Computed values

| crystal | space group | functional | result |
|---|---|---|---|
| 4H SiC(10-10) on P63/mmc BaAgSb(10-10) | - | r2SCAN+rVV10 with HSE06 band edges | valence band offset ΔE_v (positive if lower in BaAgSb) -2.01 eV; conduction band offset ΔE_c (positive if lower in BaAgSb) 0.777 eV |
| CrNbSe4 | P2/m | r2SCAN+rVV10 | absolute value of the nuclear quadrupole coupling constant of niobium 45.6 MHz; Nb NQR frequency ν_NQR (highest line) 7.47 MHz |
| ScMgZnGa | F-43m | r²SCAN | spectral position of the reflectivity minimum 610 nm; reflectivity at the dip 47 % |
| Ag3Au2 | C2/m | r2SCAN+rVV10 | formation energy from the elements -0.07 eV per atom |
| BaSrAgZn | Amm2 | r²SCAN | barium 5p occupation number per atom 6.0; band center ε_5p − E_F of occupied Ba states -14.30 eV; silver 4d occupation number per atom 9.9; band center ε_4d − E_F of occupied Ag states -4.99 eV; zinc 3d occupation number per atom 10; band center ε_3d − E_F of occupied Zn states -7.39 eV |
| Ba3Ag4Al2 | C2/m | r²SCAN | lightness (L*) 78; a* 0.00; CIE b* 6; metric chroma C*_ab 6 |
| WNb2O6 | C222 | PBEsol | formation energy from the elements -1.95 eV per atom |
| Ti6FeGe2 | P-62m | r²SCAN | Ti 3d projected DOS at the Fermi level (states/eV per Ti atom) 0.86; Fe 3d projected DOS at the Fermi level (states/eV per Fe atom) 0.75; Ge 4s projected DOS at the Fermi level (states/eV per Ge atom) 0.005; Ge 4p projected DOS at the Fermi level (states/eV per Ge atom) 0.13 |